Computed values

At the PET-MAD-S 1.6 (machine-learned potential) level, Pd2Cd5Au in Cmmm, #65 (remark: doubtful: the cell and its end members may not have kept one structure) shows a ΔE_mix vs. I4/mmm PdAu3 and I4/mmm PdCd3 of -61.55 meV atom⁻¹.